Simulation summary

According to DFT (r2SCAN), YAlCO (P6₃mc) has an average on-site harmonic force constant for yttrium of 225 N/m, an average on-site harmonic force constant for aluminum of 245 N/m, an average on-site harmonic force constant for carbon of 204 N/m and an average on-site harmonic force constant for oxygen of 202 N/m. At the DFT (r2SCAN) level, Ga2SeS2 (Cc) shows an average on-site harmonic force constant for gallium of 174 N/m, an average on-site harmonic force constant for selenium of 141 N/m and an average on-site harmonic force constant for sulfur of 148 N/m. At the r²SCAN+U level, ordered W₀.₅Mo₀.₅O₂ (Cmmm) shows an average on-site harmonic force constant for tungsten of 490 N/m, an average on-site harmonic force constant for molybdenum of 374 N/m and an average on-site harmonic force constant for oxygen of 236 N/m. At the DFT (r2SCAN) level, BaCdO₂ (Pnma) shows an average on-site harmonic force constant for barium of 106 N/m, an average on-site harmonic force constant for cadmium of 130 N/m and an average on-site harmonic force constant for oxygen of 97 N/m. At the r²SCAN+rVV10 level, Bi₁₀Te₃ (R3̄m) shows an average on-site harmonic force constant for bismuth of 79 N/m and an average on-site harmonic force constant for tellurium of 61 N/m. According to DFT (r2SCAN), HoScS₃ (Pnma) has an average on-site harmonic force constant for holmium of 115 N/m, an average on-site harmonic force constant for scandium of 148 N/m and an average on-site harmonic force constant for sulfur of 117 N/m. According to r²SCAN+U, MgNi₂O₃ (P3̄m1) has an average on-site harmonic force constant for magnesium of 186 N/m, an average on-site harmonic force constant for nickel of 206 N/m and an average on-site harmonic force constant for oxygen of 185 N/m. According to DFT (r2SCAN), MnZrSe₃ (C2/m) has an average on-site harmonic force constant for manganese of 53 N/m, an average on-site harmonic force constant for zirconium of 123 N/m and an average on-site harmonic force constant for selenium of 98 N/m. According to DFT (r2SCAN), Sr₂Mg₁₇ (P6₃/mmc) has an average on-site harmonic force constant for strontium of 42 N/m and an average on-site harmonic force constant for magnesium of 50 N/m. According to DFT (r2SCAN), TaP (I4₁md) has an average on-site harmonic force constant for tantalum of 296 N/m and an average on-site harmonic force constant for phosphorus of 242 N/m. At the DFT (r2SCAN) level, YAl₇N₈ (Cm) shows an average on-site harmonic force constant for yttrium of 385 N/m, an average on-site harmonic force constant for aluminum of 314 N/m and an average on-site harmonic force constant for nitrogen of 309 N/m. At the DFT (r2SCAN) level, LaYO₃ (Ibca) shows an average on-site harmonic force constant for lanthanum of 215 N/m, an average on-site harmonic force constant for yttrium of 222 N/m and an average on-site harmonic force constant for oxygen of 135 N/m.